Calculated properties

Calculations on IrGe (P6₃/mmc) with r2SCAN yield a unit cell volume of 64.81 Å³, a number of atoms in the cell of 4 and a volume per atom of 16.20 Å³.
Calculations on CaIn₂GeO₆ (R3̄) with AM05 yield a unit cell volume (hexagonal axes, 30 atoms) of 407.4 Å³.
With r2SCAN+U, we obtain for MoO(OH) (Cmc21) a unit cell volume of 169.9 Å³ and a number of atoms in the cell of 16.
Calculations on Hg₂SeS (P4̄m2) with LDA yield a unit cell volume of 104.6 Å³ and a number of formula units Z of 1.
Calculations on Y₈Ge₃PSe₄ (R3̄m) with r2SCAN yield a unit cell volume (hexagonal axes) of 1186 Å³, a number of atoms in the cell of 48 and a volume per atom of 24.70 Å³.
With LDA, we obtain for Cu₂ZnGa₂Se₅ (Cm) a unit cell volume of 421.9 Å³ and a number of formula units Z of 2.
Calculations on Ga₄PAs₃ (Pmm2) with PBE yield a unit cell volume of 186.1 Å³ and a number of atoms in the cell of 8.
With r2SCAN, we obtain for CsRb₂MgI₅ (Immm) a unit cell volume of 845.8 Å³ and a number of atoms in the cell of 18.
With r2SCAN, we obtain for SrGa2Se4 (I422) a unit cell volume of 378.9 Å³ and a number of atoms in the cell of 14.
Calculations on SiGeN2O (P21) with LDA yield a unit cell volume (10 atoms) of 126.1 Å³.
Calculations on Ti₂NbW₃O₇ (P4mm) with r2SCAN yield a unit cell volume of 144.6 Å³ and a number of formula units Z of 1.
With HSE06, we obtain for InAl₄As₃Sb₂ (Imm2) a unit cell volume of 528.4 Å³, a number of atoms in the cell of 20 and a volume per atom of 26.42 Å³.
With r2SCAN, we obtain for Ta₄C₂SiGe (P6̄m2) a unit cell volume of 111.5 Å³ and a number of atoms in the cell of 8.
With r2SCAN, we obtain for MgCa₂Pt₂ (Immm) a unit cell volume (10 atoms) of 219.7 Å³ and a volume per atom of 21.97 Å³.
Calculations on Ni₁₆Sn₁₅GeO₄₈ (R3) with r2SCAN+U yield a unit cell volume (hexagonal axes) of 2654 Å³ and a number of atoms in the cell of 240.
Calculations on TiIn₃O₆ (R3) with PBE yield a unit cell volume (hexagonal axes) of 384.0 Å³ and a number of formula units Z of 3.
Calculations on VO(AsO₄) (C2) with r2SCAN yield a unit cell volume of 513.2 Å³ and a number of atoms in the cell of 42.
Calculations on RbV₂WO₈ (C2/m) with r2SCAN+U yield a unit cell volume of 414.2 Å³, a number of formula units Z of 2 and a volume per atom of 17.26 Å³.
With rVV10, we obtain for PbSb₂S₄ (R3̄m) a unit cell volume (hexagonal axes, Z = 3) of 540.5 Å³.
With LDA, we obtain for BaSrZr₂O₆ (Fm3̄m) a unit cell volume of 562.1 Å³ and a number of atoms in the cell of 40.
With HSE06, we obtain for LaY₂O₄ (Cmcm) a unit cell volume (Z = 4) of 411.2 Å³ and a volume per atom of 14.69 Å³.
With PBE, we obtain for Zr2Ti3N5 (C2/m) a unit cell volume of 214.1 Å³ and a number of formula units Z of 2.
Calculations on Cs₂Cu₂SnTe₄ (Ibam) with r2SCAN+rVV10 yield a unit cell volume of 1225 Å³ and a number of formula units Z of 4.
With r2SCAN, we obtain for Pd₂Pt₃Ga₈ (Cmmm) a unit cell volume (26 atoms) of 430.0 Å³.